Computed values

DFT (r2SCAN) run on CsRbPd2O4 in Amm2 finished: 4d-projected local density of states at the Fermi level per eV per palladium atom = 0.24, 2p-projected local density of states at the Fermi level per eV per oxygen atom = 0.17
DFT (r2SCAN) run on LaNiAuGe2 in I-4m2 finished: 5d-projected local density of states at the Fermi level per eV per lanthanum atom = 0.49, 4f-projected local density of states at the Fermi level per eV per lanthanum atom = 0.088, 3d-projected local density of states at the Fermi level per eV per nickel atom = 0.70, 5d-projected local density of states at the Fermi level per eV per gold atom = 0.11, 4s-projected local density of states at the Fermi level per eV per germanium atom = 0.041, 4p-projected local density of states at the Fermi level per eV per germanium atom = 0.26
DFT (r2SCAN) run on HfRu4Zn2Ge in P4/mmm finished: 5d-projected local density of states at the Fermi level per eV per hafnium atom = 0.21, 4d-projected local density of states at the Fermi level per eV per ruthenium atom = 1.20, 3d-projected local density of states at the Fermi level per eV per zinc atom = 0.043, 4s-projected local density of states at the Fermi level per eV per germanium atom = 0.005, 4p-projected local density of states at the Fermi level per eV per germanium atom = 0.15
DFT (r2SCAN) run on tetragonal Pt3Al in P4/mbm finished: 5d-projected local density of states at the Fermi level per eV per platinum atom = 0.59, 3p-projected local density of states at the Fermi level per eV per aluminum atom = 0.083
r²SCAN+rVV10 run on Ba12Pd5Ag in C2/m finished: 5d-projected local density of states at the Fermi level per eV per barium atom = 0.61, 4d-projected local density of states at the Fermi level per eV per palladium atom = 0.032, 4d-projected local density of states at the Fermi level per eV per silver atom = 0.011
DFT (r2SCAN) run on TiMo8 in I4/mmm finished: 3d-projected local density of states at the Fermi level per eV per titanium atom = 0.47, 4d-projected local density of states at the Fermi level per eV per molybdenum atom = 0.40
DFT (r2SCAN) run on LaPt5 in P6/mmm finished: 5d-projected local density of states at the Fermi level per eV per lanthanum atom = 0.21, 4f-projected local density of states at the Fermi level per eV per lanthanum atom = 0.053, 5d-projected local density of states at the Fermi level per eV per platinum atom = 0.62
DFT (r2SCAN) run on La2Pt3InGa4 in P-4m2 finished: 5d-projected local density of states at the Fermi level per eV per lanthanum atom = 0.72, 4f-projected local density of states at the Fermi level per eV per lanthanum atom = 0.083, 5d-projected local density of states at the Fermi level per eV per platinum atom = 0.26, 5s-projected local density of states at the Fermi level per eV per indium atom = 0.019, 5p-projected local density of states at the Fermi level per eV per indium atom = 0.26, 4s-projected local density of states at the Fermi level per eV per gallium atom = 0.034
DFT (r2SCAN) run on SrAu4In5 in C2/m finished: 4d-projected local density of states at the Fermi level per eV per strontium atom = 0.27, 5d-projected local density of states at the Fermi level per eV per gold atom = 0.053, 5s-projected local density of states at the Fermi level per eV per indium atom = 0.053, 5p-projected local density of states at the Fermi level per eV per indium atom = 0.35
DFT (r2SCAN) run on CoTi5N6 in C2/m finished: 3d-projected local density of states at the Fermi level per eV per cobalt atom = 0.54, 3d-projected local density of states at the Fermi level per eV per titanium atom = 0.61, 2p-projected local density of states at the Fermi level per eV per nitrogen atom = 0.098
DFT (r2SCAN) run on Cu4Au in Immm finished: 3d-projected local density of states at the Fermi level per eV per copper atom = 0.097, 5d-projected local density of states at the Fermi level per eV per gold atom = 0.082
DFT (r2SCAN) run on Y5Zn2Sb in I4/mcm finished: 4d-projected local density of states at the Fermi level per eV per yttrium atom = 0.83, 3d-projected local density of states at the Fermi level per eV per zinc atom = 0.021, 5s-projected local density of states at the Fermi level per eV per antimony atom = 0.009, 5p-projected local density of states at the Fermi level per eV per antimony atom = 0.056
DFT (r2SCAN) run on MoRhP in P-62m finished: 4d-projected local density of states at the Fermi level per eV per molybdenum atom = 0.64, 4d-projected local density of states at the Fermi level per eV per rhodium atom = 0.40, 3p-projected local density of states at the Fermi level per eV per phosphorus atom = 0.040
DFT (r2SCAN) run on Sc6In2CO in Fm-3m finished: 3d-projected local density of states at the Fermi level per eV per scandium atom = 0.76, 5s-projected local density of states at the Fermi level per eV per indium atom = 0.001, 5p-projected local density of states at the Fermi level per eV per indium atom = 0.008, 2p-projected local density of states at the Fermi level per eV per carbon atom = 0.026, 2p-projected local density of states at the Fermi level per eV per oxygen atom = 0.023
r²SCAN+rVV10 run on Sr2PdSb2 in C2/m finished: 4d-projected local density of states at the Fermi level per eV per strontium atom = 0.25, 4d-projected local density of states at the Fermi level per eV per palladium atom = 0.12, 5s-projected local density of states at the Fermi level per eV per antimony atom = 0.024, 5p-projected local density of states at the Fermi level per eV per antimony atom = 0.37
DFT (r2SCAN) run on La3PtO7 in Cmcm finished: 5d-projected local density of states at the Fermi level per eV per lanthanum atom = 0.052, 4f-projected local density of states at the Fermi level per eV per lanthanum atom = 0.020, 5d-projected local density of states at the Fermi level per eV per platinum atom = 1.43, 2p-projected local density of states at the Fermi level per eV per oxygen atom = 0.37
DFT (r2SCAN) run on W2Si in Fddd finished: 5d-projected local density of states at the Fermi level per eV per tungsten atom = 0.53, 3p-projected local density of states at the Fermi level per eV per silicon atom = 0.043
r²SCAN+rVV10 run on In4GeSb2Po in I-42m finished: 6p-projected local density of states at the Fermi level per eV per polonium atom = 0.003
r²SCAN+rVV10 run on Ba2PdZn in R3m finished: 5d-projected local density of states at the Fermi level per eV per barium atom = 0.72, 4d-projected local density of states at the Fermi level per eV per palladium atom = 0.12, 3d-projected local density of states at the Fermi level per eV per zinc atom = 0.005
DFT (r2SCAN) run on Ti3Ru2Pd in P4/mmm finished: 3d-projected local density of states at the Fermi level per eV per titanium atom = 1.10, 4d-projected local density of states at the Fermi level per eV per ruthenium atom = 0.33, 4d-projected local density of states at the Fermi level per eV per palladium atom = 0.62
r²SCAN+rVV10 run on BaCoGe in Cmme finished: 5d-projected local density of states at the Fermi level per eV per barium atom = 0.61, 3d-projected local density of states at the Fermi level per eV per cobalt atom = 0.41, 4s-projected local density of states at the Fermi level per eV per germanium atom = 0.015, 4p-projected local density of states at the Fermi level per eV per germanium atom = 0.22
DFT (r2SCAN) run on MgNiRh2 in P4/mmm finished: 3d-projected local density of states at the Fermi level per eV per nickel atom = 0.58, 4d-projected local density of states at the Fermi level per eV per rhodium atom = 0.65
DFT (r2SCAN) run on YPd5Ga2 in Immm finished: 4d-projected local density of states at the Fermi level per eV per yttrium atom = 0.77, 4d-projected local density of states at the Fermi level per eV per palladium atom = 0.22, 4s-projected local density of states at the Fermi level per eV per gallium atom = 0.075, 4p-projected local density of states at the Fermi level per eV per gallium atom = 0.46
DFT (r2SCAN) run on Ag3Au2Sn in Fddd finished: 4d-projected local density of states at the Fermi level per eV per silver atom = 0.046, 5d-projected local density of states at the Fermi level per eV per gold atom = 0.068, 5s-projected local density of states at the Fermi level per eV per tin atom = 0.087, 5p-projected local density of states at the Fermi level per eV per tin atom = 0.47